DFT (r2SCAN) predicts that intermetallic V4Zn (I4/mmm) has a number of electrons in occupied 3d states per V atom of 4.0, a mean energy of the filled vanadium 3d states measured from the Fermi level of -1.55 eV, a number of electrons in occupied 3d states per Zn atom of 9.9 and a mean energy of the filled zinc 3d states measured from the Fermi level of -7.18 eV.
DFT (r2SCAN) predicts that intermetallic YCo3Ag3 (P2_1/m) has a volume per atom of 16.2 Å³/atom.
r²SCAN+rVV10 gives PtPS (Pbcn) an a-axis hole mass m_h,a of 1.0 mₑ, an effective hole mass parallel to b of 1.3 mₑ and a c-axis hole effective mass of 3.8 mₑ.
DFT (r2SCAN) predicts that γ-TeO2 (P2_12_12_1) has a frequency of the strongest IR mode of 615 1/cm, an intensity of the strongest IR band of 491 km/mol, a summed IR intensity ΣI_IR of 3106 km/mol and a largest ω_LO among the polar modes of 818 1/cm.
DFT (r2SCAN) predicts that HfGa2Al (I4/mmm) has a bare conduction-electron plasma energy E_p of 5.28 eV, a smallest principal Drude plasma energy ħω_p of 5.12 eV, an energy of the lowest plasmon mode of 15.98 eV, a total solar absorptance of an opaque surface of 45 %, a visible transmittance T_vis at a film thickness of 10 nm of 16 % and a hyperbolic window width of 0.00 eV.
DFT (r2SCAN) predicts that the calcium magnesium titanium oxide CaMg2Ti2O7 (Cmc2_1) has an electron band mass of 1.10 mₑ.
r²SCAN+rVV10 predicts that the thallium calcium bromide Tl2CaBr4 (Pbam) has a number of electrons in occupied 6s states per Tl atom of 2.0, a mean energy of the filled thallium 6s states measured from the valence band edge of -3.49 eV, a number of electrons in occupied 6p states per Tl atom of 0.8, a number of electrons in occupied 4p states per Br atom of 5.5 and a mean energy of the filled bromine 4p states measured from the valence band edge of -1.75 eV.
DFT (r2SCAN) gives intermetallic ZrCuZn2 (F-43m) an absorptive part ε_2 of the interband dielectric function averaged from 800 to 2500 nm of 9.0.
hybrid DFT (HSE06) predicts that Sr3Mg4ON4 (C2/m) has a computed band gap of 2.95 eV.
hybrid DFT (HSE06) gives intermetallic TaRuIrRh (Pmmm) (same cell size and shape as TaRuIrCo) a DOS near E_F (about ±0.2 eV) of 0.419 states/eV per atom and an average band velocity magnitude at E_F of 7.018 10⁵ m/s.
DFT (r2SCAN) predicts that KAl(CO3)(OH)2 (Cmcm) has a largest ω_LO among the polar modes of 3606 1/cm.
hybrid DFT (HSE06) predicts that the Sc-Mg pair (Sc(Ti)–Mg(Ti)) in tetragonal SrTiO3 (remark: sensitive to the host's soft mode; the perfect host can distort, which the reference lacks; Mg_Ti–Sc_Ti(0) has rearranged away from the named sites; the host may rearrange around Mg_Ti–Sc_Ti(0); Mg_Ti–Sc_Ti(-1) has rearranged away from the named sites; the host may rearrange around Mg_Ti–Sc_Ti(-1)) has an acceptor level (0/-) above E_v of 0.53 eV.
hybrid DFT (HSE06) gives the strontium silver oxide Sr5Ag2O8 (I4/mmm) a computed band gap of 2.32 eV.
DFT (r2SCAN) predicts that intermetallic V6Mo5Fe (Immm) has a bulk elastic modulus of 215 GPa.
DFT (r2SCAN) predicts that intermetallic Ca2Pd2Ga (C2/c) has an E_f of -0.80 eV atom⁻¹.
DFT (r2SCAN) predicts that intermetallic ZrPt5Al (P4/mmm) has a bulk elastic modulus of 212 GPa.
DFT (r2SCAN) gives ordered P2Se0.5Te2.5 (C2/m) a volume per atom of 26.4 Å³/atom.
PBEsol+DMFT predicts that the barium strontium manganese oxide BaSrMnO4 (I4mm) has a largest long-lived d-shell local moment in the paramagnetic state of 2.963 μB and a largest instantaneous d-shell magnetic moment of 3.167 μB.
DFT (r2SCAN) gives the copper gallium tin sulfide CuGaSnS4 (I-4) a Pugh's ratio B/G of 1.74, a longitudinal sound velocity v_L of 4.40 km/s, a shear-wave speed c_s of 2.51 km/s, a mean sound speed of 2.79 km/s, a Debye temp. of 297 K and a theoretical minimum κ_L of 0.67 W/(m·K).
r²SCAN with HSE06 band edges gives a vacant O site in thulium uranium oxide Tm6UO12 (R-3) (frac. coords [0.03, 0.22, 0.4], Wyckoff symbol 18f) (remark: further charges may be stable; 4f levels left out) a double donor level (2+/+) above E_v of 2.25 eV and a double donor level (2+/+) below E_c of 1.47 eV.
DFT (r2SCAN) predicts that the strontium thallium silicide Sr2TlSi2 (Cmmm) has an electric field gradient V_zz at Si of -1.77 ×10²¹ V/m² and a silicon electric field gradient (EFG) asymmetry parameter of 0.18.
DFT (r2SCAN) gives RbKHF (R3m) a size of the K NMR quadrupolar coupling C_Q of 1.16 MHz, a highest zero-field quadrupole resonance frequency of the K nuclei of 0.581 MHz, an electric field gradient V_zz at H of 0.015 ×10²¹ V/m², a hydrogen electric field gradient (EFG) asymmetry parameter of 0.00, a size of the H NMR quadrupolar coupling C_Q of 0.0011 MHz and a highest zero-field quadrupole resonance frequency of the H nuclei of 0.0008 MHz.
r²SCAN+rVV10 predicts that Sc6Sb5Te (C2/m) has a calculated density of 5.54 g/cm^3, a signed distance to the hull of all other phases (positive above) of -3 meV atom⁻¹, an E_coh of 4.67 eV atom⁻¹ and a total density of states (TDOS) at E_F of 0.23 per eV per atom.
DFT (r2SCAN) predicts that RuRh2Al3 (P4/mmm) has a bulk elastic modulus of 217 GPa.
r²SCAN+rVV10 gives the Pnma LaRhO3(001)/P6_3/m Si3N4(10-10) interface an ideal work of separation of 2.21 J m⁻², a shortest interfacial contact distance of 1.42 angstrom and an interface dipole Δ of -1.54 eV.
r²SCAN+rVV10 gives the potassium actinium protactinium sulfide K4Ac3PaS8 (R-3m) a minimum protactinium–sulfur bond distance d_min of 2.84 angstrom, a minimum actinium–sulfur bond distance d_min of 2.98 angstrom and a minimum potassium–sulfur bond distance d_min of 3.21 angstrom.
DFT (r2SCAN) predicts that VHf2TaC4 (R-3m) has a lattice parameter along the a axis of 3.171 angstrom, a c-axis lattice parameter of 30.88 angstrom, a calculated density of 11.80 g/cm^3, a mean nearest-neighbour distance of 2.209 angstrom and a minimum atomic pair distance r_min of 2.160 angstrom.
r²SCAN+U and HSE06 gives Y2MnSbO7 (Imma) a frequency of the strongest IR mode of 398 1/cm, an intensity of the strongest IR band of 1591 km/mol, a summed IR intensity ΣI_IR of 9229 km/mol and a largest ω_LO among the polar modes of 756 1/cm.
DFT (r2SCAN) predicts that Mg6Ga5Bi (Cmmm) has an elastic constant C44 of 6.9 GPa, an elastic constant C55 of 12.9 GPa and an elastic constant C66 of 21.1 GPa.
r²SCAN+rVV10 predicts that the thallium mercury chloride Tl2HgCl8 (C2/m) (orbitals: Cl Hg Tl) has an E_exf per unit area of 11.3 meV/Å^2, a monolayer VBM Cl(s) fraction of 0.00 %, a relative Cl-p weight at the valence band edge of the isolated layer of 86 %, a monolayer VBM Hg(s) fraction of 0.00 %, a proportion of mercury d states at the valence-band edge of an isolated monolayer of 13 % and a monolayer VBM Tl(s) fraction of 0.00 %.
r²SCAN with spin–orbit coupling gives intermetallic NiPd5Cu4 (P4/mmm) a magnetocrystalline anisotropy coefficient of 0.18 MJ/m³ and a MCA energy of 0.15 meV per magnetic atom.
LDA (VWN) predicts that intermetallic Pd2AuCu2 (C2/m) has a DOS near E_F (about ±0.4 eV) of 0.473 states/eV per atom.